Calculated properties

AlPd6Mo [#123] was studied in r²SCAN+rVV10 (remark: other calculations of this phase find no net moment), where its magnetic moment equals 1.19 μB/formula unit. Within PBEsol+SOC, AuNdO2 [R-3m] (remark: another spin order may be lower) is found to have a magnetic moment of 2.84 μB per formula unit. CrSeCl [#156] was studied in PBE, where its net magnetic moment equals 3.0 μB/formula unit. CdCu3O4 [P3m1] was studied in r²SCAN+D3(BJ)-ATM (remark: another spin order may be lower), where its net moment per formula unit equals 2.90 μB. Within r²SCAN+U, FeSbO2F2 [C2/c] is found to have a net moment per formula unit of 0.00 μB. Within r²SCAN+rVV10, Cd4MgGe2Te4Se3 [#156] is found to have a net moment of 0.00 μB/formula unit. Rb2MnI6 [Fm-3m] was studied in r²SCAN+rVV10 (remark: other calculations of this phase find no net moment), where its total magnetic moment per formula unit equals 3.00 μB. Within PBEsol, TiTaN [Pmn21] is found to have a total magnetic moment per formula unit of 0.00 μB. Within r2SCAN, Sn3V2Te10 [#12] (remark: another spin order may be lower) is found to have a total magnetic moment of 3.23 μB per formula unit. Within r²SCAN+rVV10, C12H20CoN2O12 [#12] (remark: another spin order may be lower) is found to have a magnetic moment of 3.00 μB/formula unit. La2InO2 [I4/mmm] was studied in r2SCAN, where its total spin moment equals 0.00 μB per formula unit. AlRuFe2Sc2 [#12] was studied in r2SCAN (remark: the magnetic order is undecided), where its magnetic moment equals 0.00 μB/formula unit. Within r²SCAN+rVV10, Ni2Ta3Si [#227] is found to have a total spin moment of 0.00 μB per formula unit. Sn8Zn4Cd3RuSb16 [#82] was studied in r²SCAN+rVV10, where its net moment per formula unit equals 0.00 μB. Rb6Zn2O5 [C2/m] was studied in r²SCAN+rVV10, where its magnetic moment per formula unit equals 0.00 μB. Within r2SCAN, GaZnMn [#129] (remark: other calculations of this phase find no net moment) is found to have a net moment of 3.04 μB/formula unit.